DFT results

1. lithium boride LiB (P6₃/mmc), with the lattice vectors of IrB: PET-OMat-S (machine-learned potential) lowest zone-center optical phonon frequency (negative if imaginary) -409.0 cm⁻¹
2. Sr2CaBN3 (P4/mmm), (100) surface, ending in half a plane of Sr2N over CaBN2, from the bulk band edges: r2SCAN (remark: The ionisation energy lies outside the usual range, so it may be wrong) conduction band minimum below the vacuum level 0.14 eV
3. cesium cobalt iodide Cs₂CoI₅ (I4mm): r2SCAN+U+rVV10 magnetisation μ_0M 0.065 T
4. Y₃PtCu₃ intermetallic (Imm2): r2SCAN Y 4d PDOS at E_F (states/eV/Y atom) 1.10, Pt 5d PDOS at E_F (states/eV/Pt atom) 0.15, Cu 3d PDOS at E_F (states/eV/Cu atom) 0.080
5. Ba₂CaBi₂ intermetallic (Cmc2₁): HSE06 ε_∞ 8.28, optical refractive index 2.88, birefringence δ 0.057, sub-bandgap reflectance 0.234, electronic polarizability α_e 36.6 Å³ per formula unit
6. zinc manganese tungsten nitride Zn₂MnWN₄ (I4̄2m): r2SCAN volume 12.4 Å3/atom
7. Pr₂(HPO₃)₃·H₂O (P2₁/c), point defect Zr_{Pr}, 4e (0.09, 0.21, 0.46): r2SCAN with HSE06 band edges non-4f unpaired-electron count for net charge +1 0.00, non-4f unpaired-electron count for net charge 0 1, non-4f unpaired-electron count for net charge -1 2
8. barium zirconium sulfide BaZrS₃ (Cc): r2SCAN+rVV10 m*_h,b 0.46 mₑ, hole effective mass at 13 degrees from the crystallographic a direction 1.0 mₑ, effective mass of holes at 13° to the ab-plane normal 3.9 mₑ
9. anti-PbO-type CoS, double counting: fixed, bands: r2scan, kelvin: 600: r2SCAN+DMFT at 600 K with a fixed double counting, paramagnetic paramagnetic DMFT band gap 0.0 eV, mass renormalisation factor within DMFT 1.39, DMFT Sommerfeld coefficient per mole of formula units 7.5 mJ/(mol K²), largest long-lived local moment of the paramagnet along a single axis from dynamical mean-field theory 0.24 μB, largest single-axis instantaneous local moment from dynamical mean-field theory 1.46 μB
10. CaMg2Rh (Pnma): r2SCAN bulk modulus K 57 GPa
11. zirconium gallium carbide Zr₂GaC (R3m): LDA calculated band gap 0.00 eV
12. indium titanium oxide In₂Ti₂O₇ (C2/m), point defect F_{O}, Wyckoff 2c, x = 0, y = 0, z = 0.5, in the chemical potential limit that most favors the defect: r2SCAN with HSE06 band edges (remark: further charges may be stable) formation energy with the Fermi level at midgap -0.69 eV
13. sodium copper phosphide NaCu₄P₃ (R3̄m): HSE06 DOS within ~0.2 eV of E_F 0.342 states/eV per atom
14. barium silicide Ba₂Si (Pnma), (100)-oriented surface, Ba termination above Ba and 2 Si: r2SCAN (remark: The ionisation energy lies outside the usual range, so it may be wrong) γ_surf 0.52 J m-2
15. FePTe (P21/c): r2SCAN NN Fe–P separation 2.21 Å, NN Fe–Te separation 2.56 Å
16. Tl₃SbS₄ (P1̄), electrons: r2SCAN + SOC Seebeck coefficient at 300 K and a carrier concentration of 1e+18 cm⁻³ -431 μV/K, Seebeck coefficient at 300 K and a carrier concentration of 1e+19 cm⁻³ -240 μV/K, Seebeck coefficient at 300 K and a carrier concentration of 1e+20 cm⁻³ -90 μV/K, Seebeck coefficient at 300 K and a carrier concentration of 1e+21 cm⁻³ -37 μV/K
17. calcium phosphide CaP₃ (P1̄): r2SCAN + SOC (remark: The undoped crystal's own electrons and holes change the coefficient by 10 μV/K or more up to 10¹⁹ per cm³ at 300 K, up to 10²⁰ at 600 K and up to 10²⁰ at 900 K, and the second set's often at heavier doping and lower temperature too. Those values, of which some even have their sign reversed, hang on the gap, and on giving electrons and holes the same relaxation time. r2SCAN usually makes a gap too narrow. HSE06 gives these bands a gap of 0.33 eV) intrinsic Seebeck coefficient at 300 K with DOS scattering -92 μV/K, intrinsic Seebeck coefficient at 600 K with DOS scattering -81 μV/K, intrinsic Seebeck coefficient at 900 K with DOS scattering -78 μV/K
18. manganese gold bromide MnAu₂Br₆ (C2/c): r2SCAN+U+rVV10 mean net atomic charge of Mn from Bader analysis 1.36 e, mean net atomic charge of Au from Bader analysis 0.39 e, mean net atomic charge of Br from Bader analysis -0.36 e
19. Y4Ru3Rh (Pmmm): r2SCAN principal component of the electric field gradient at the rhodium site 2.10 ×10²¹ V/m², quadrupole asymmetry parameter for rhodium 0.20
20. ZrSe₂I₂ (C2/m): r2SCAN + SOC r2SCAN band gap with spin-orbit coupling 1.26 eV
21. NaGa(SeO₄)₂ (C2/m): r2SCAN electron effective mass along b 0.38 mₑ, effective mass of conduction electrons along a direction inclined 9° to the reciprocal lattice vector a* 0.60 mₑ, m_e* (9° from [001]) 0.78 mₑ
22. In2Ge2O7 (Fd-3m), (331) surface: r2SCAN (remark: may be polar) γ_surf 1.61 J m-2
23. Ce3Zn11 (Immm): r2SCAN magnetic moment 0.25 μ_B/atom
24. hafnium yttrium barium oxide glass (Y/(Hf+Y+Ba) = 0.4, Ba/(Hf+Y+Ba) = 0.05): r2SCAN with HSE06's shift (remark: a learned potential made the glass) calculated Tauc band gap 5.447 eV, index of refraction at 633 nm 2.023